Computed values

## Ba4Fe2S4I5 (I4/m)
r²SCAN+rVV10 shifted to the HSE06 gap results
computed onset above band gap: 0.29 eV
onset of direct absorption at 10 per μm: 3.14 eV
direct absorption at 589 nm: 0.00 per μm
efficiency of an ideal solar cell 0.5 μm thick by direct absorption: 8.1 %

## HfSc2Li2S6 (C2/m)
r²SCAN shifted to the HSE06 gap results
computed onset above band gap: 0.96 eV
onset of direct absorption at 10 per μm: 3.41 eV
direct absorption at 589 nm: 0.00 per μm
efficiency of an ideal solar cell 0.5 μm thick by direct absorption: 1.7 %

## Tl2HI2 (C2/m)
r²SCAN shifted to the HSE06 gap+SOC results
computed onset above band gap: 0.04 eV
onset of direct absorption at 10 per μm: 2.75 eV
direct absorption at 589 nm: 0.00 per μm
efficiency of an ideal solar cell 0.5 μm thick by direct absorption: 16.1 %

## Fe4TmBaO7 (P2_1)
r²SCAN+U shifted to the HSE06 gap results
remark: 4f levels left out
computed onset above band gap: 0.03 eV
onset of direct absorption at 10 per μm: 2.63 eV
direct absorption at 589 nm: 0.00 per μm
efficiency of an ideal solar cell 0.5 μm thick by direct absorption: 14.5 %

## AlKCs2As2 (Ibam)
r²SCAN+rVV10 shifted to the HSE06 gap results
computed onset above band gap: 0.41 eV
onset of direct absorption at 10 per μm: 2.46 eV
direct absorption at 589 nm: 3.4 per μm
efficiency of an ideal solar cell 0.5 μm thick by direct absorption: 17.6 %

## WMo3Te2Se6 (P3m1)
r²SCAN+rVV10 shifted to the HSE06 gap results
computed onset above band gap: 0.60 eV
onset of direct absorption at 10 per μm: 1.76 eV
direct absorption at 589 nm: 21 per μm
efficiency of an ideal solar cell 0.5 μm thick by direct absorption: 16.6 %

## PtU2S4 (Fdd2)
r²SCAN shifted to the HSE06 gap results
computed onset above band gap: 0.03 eV
onset of direct absorption at 10 per μm: 1.70 eV
direct absorption at 589 nm: 29 per μm
efficiency of an ideal solar cell 0.5 μm thick by direct absorption: 31.3 %

## T′-phase CuPr2O4
r²SCAN shifted to the HSE06 gap results
remark: 4f levels left out
computed onset above band gap: 0.76 eV
onset of direct absorption at 10 per μm: 3.09 eV
direct absorption at 589 nm: 0.00 per μm
efficiency of an ideal solar cell 0.5 μm thick by direct absorption: 3.4 %

## ZnBeNaAs2 (C2/m)
r²SCAN shifted to the HSE06 gap results
computed onset above band gap: 0.46 eV
onset of direct absorption at 10 per μm: 2.34 eV
direct absorption at 589 nm: 4.8 per μm
efficiency of an ideal solar cell 0.5 μm thick by direct absorption: 16.6 %

## NaF2 (Immm)
r²SCAN shifted to the HSE06 gap results
computed onset above band gap: 0.04 eV
onset of direct absorption at 10 per μm: 4.01 eV
direct absorption at 589 nm: 0.00 per μm
efficiency of an ideal solar cell 0.5 μm thick by direct absorption: 0.0 %

## PdKAsS4 (I4/mcm)
r²SCAN+rVV10 shifted to the HSE06 gap results
computed onset above band gap: 0.65 eV
onset of direct absorption at 10 per μm: 3.42 eV
direct absorption at 589 nm: 0.00 per μm
efficiency of an ideal solar cell 0.5 μm thick by direct absorption: 2.8 %

## CoY6Br10 (P-1)
r²SCAN+rVV10 shifted to the HSE06 gap results
computed onset above band gap: 0.07 eV
onset of direct absorption at 10 per μm: 1.64 eV
direct absorption at 589 nm: 15 per μm
efficiency of an ideal solar cell 0.5 μm thick by direct absorption: 21.9 %

## defect chalcopyrite Al2ZnTe4
r²SCAN shifted to the HSE06 gap+SOC results
computed onset above band gap: 0.27 eV
onset of direct absorption at 10 per μm: 3.19 eV
direct absorption at 589 nm: 0.00 per μm
efficiency of an ideal solar cell 0.5 μm thick by direct absorption: 11.5 %

## NpAcN2I (P2_1/m)
r²SCAN+rVV10 shifted to the HSE06 gap results
computed onset above band gap: 0.03 eV
onset of direct absorption at 10 per μm: 2.29 eV
direct absorption at 589 nm: 0.00 per μm
efficiency of an ideal solar cell 0.5 μm thick by direct absorption: 16.4 %

## Zr3N4 (Pnma)
r²SCAN shifted to the HSE06 gap results
computed onset above band gap: 0.20 eV
onset of direct absorption at 10 per μm: 3.13 eV
direct absorption at 589 nm: 0.38 per μm
efficiency of an ideal solar cell 0.5 μm thick by direct absorption: 17.5 %

## Sn2USrS6 (R3)
r²SCAN+rVV10 shifted to the HSE06 gap results
computed onset above band gap: 0.20 eV
onset of direct absorption at 10 per μm: 1.80 eV
direct absorption at 589 nm: 35 per μm
efficiency of an ideal solar cell 0.5 μm thick by direct absorption: 26.5 %

## GaBiSr2S5 (Cmc2_1)
r²SCAN+rVV10 shifted to the HSE06 gap results
computed onset above band gap: 0.44 eV
onset of direct absorption at 10 per μm: 3.61 eV
direct absorption at 589 nm: 0.00 per μm
efficiency of an ideal solar cell 0.5 μm thick by direct absorption: 6.9 %

## TaPaCaS6 (P-31c)
r²SCAN+rVV10 shifted to the HSE06 gap results
computed onset above band gap: 0.06 eV
onset of direct absorption at 10 per μm: 2.43 eV
direct absorption at 589 nm: 0.00 per μm
efficiency of an ideal solar cell 0.5 μm thick by direct absorption: 14.4 %

## Sr3GeN3 (R-3)
r²SCAN shifted to the HSE06 gap results
computed onset above band gap: 0.38 eV
onset of direct absorption at 10 per μm: 1.46 eV

## ScBaS2F (P4/mmm)
r²SCAN shifted to the HSE06 gap results
computed onset above band gap: 0.39 eV
onset of direct absorption at 10 per μm: 3.22 eV
direct absorption at 589 nm: 0.00 per μm
efficiency of an ideal solar cell 0.5 μm thick by direct absorption: 7.9 %

## Zn2SrAs2 (Pnma)
r²SCAN shifted to the HSE06 gap results
computed onset above band gap: 0.43 eV
onset of direct absorption at 10 per μm: 2.15 eV
direct absorption at 589 nm: 8.6 per μm
efficiency of an ideal solar cell 0.5 μm thick by direct absorption: 21.0 %

## PbSrBa2Se4 (P2/m)
r²SCAN shifted to the HSE06 gap+SOC results
computed onset above band gap: 0.03 eV
onset of direct absorption at 10 per μm: 2.97 eV
direct absorption at 589 nm: 0.00 per μm
efficiency of an ideal solar cell 0.5 μm thick by direct absorption: 11.1 %

## Fe2Ce2O5S2 (I4/mmm)
r²SCAN shifted to the HSE06 gap results
computed onset above band gap: 0.12 eV
onset of direct absorption at 10 per μm: 1.50 eV
direct absorption at 589 nm: 26 per μm
efficiency of an ideal solar cell 0.5 μm thick by direct absorption: 30.1 %

## CaTaO2N (I4/mcm)
r²SCAN shifted to the HSE06 gap results
computed onset above band gap: 0.13 eV
onset of direct absorption at 10 per μm: 3.01 eV
direct absorption at 589 nm: 0.00 per μm
efficiency of an ideal solar cell 0.5 μm thick by direct absorption: 11.8 %

## Ag2BaGeTeSe3 (P1)
r²SCAN+rVV10 shifted to the HSE06 gap results
computed onset above band gap: 1.19 eV
onset of direct absorption at 10 per μm: 2.61 eV
direct absorption at 589 nm: 2.3 per μm
efficiency of an ideal solar cell 0.5 μm thick by direct absorption: 11.0 %

## CoBaTe2O8 (C2/m)
r²SCAN+U shifted to the HSE06 gap results
computed onset above band gap: 0.69 eV
onset of direct absorption at 10 per μm: 3.97 eV
direct absorption at 589 nm: 0.00 per μm
efficiency of an ideal solar cell 0.5 μm thick by direct absorption: 3.6 %

## MnCu2SiTe4 (I-42m)
r²SCAN+rVV10 shifted to the HSE06 gap results
computed onset above band gap: 0.08 eV
onset of direct absorption at 10 per μm: 2.16 eV
direct absorption at 589 nm: 6.7 per μm
efficiency of an ideal solar cell 0.5 μm thick by direct absorption: 29.2 %

## Cu3K2CsP2 (R-3m)
r²SCAN+rVV10 shifted to the HSE06 gap results
computed onset above band gap: 0.07 eV
onset of direct absorption at 10 per μm: 2.51 eV
direct absorption at 589 nm: 2.3 per μm
efficiency of an ideal solar cell 0.5 μm thick by direct absorption: 21.4 %

## VZrAt6 (P-31m)
r²SCAN+rVV10 shifted to the HSE06 gap results
computed onset above band gap: 0.16 eV
onset of direct absorption at 10 per μm: 2.11 eV
efficiency of an ideal solar cell 0.5 μm thick by direct absorption: 20.0 %

## KYTe2 (R-3m)
r²SCAN+rVV10 shifted to the HSE06 gap results
computed onset above band gap: 1.05 eV
onset of direct absorption at 10 per μm: 3.08 eV
direct absorption at 589 nm: 0.00 per μm
efficiency of an ideal solar cell 0.5 μm thick by direct absorption: 2.5 %

## PdY2BaSe4 (Cmcm)
r²SCAN+rVV10 shifted to the HSE06 gap results
computed onset above band gap: 0.37 eV
onset of direct absorption at 10 per μm: 2.93 eV
direct absorption at 589 nm: 5.4 per μm
efficiency of an ideal solar cell 0.5 μm thick by direct absorption: 23.2 %

## Cu2BaO3 (Cmmm)
r²SCAN shifted to the HSE06 gap results
computed onset above band gap: 0.54 eV
onset of direct absorption at 10 per μm: 3.45 eV
direct absorption at 589 nm: 0.00 per μm
efficiency of an ideal solar cell 0.5 μm thick by direct absorption: 1.3 %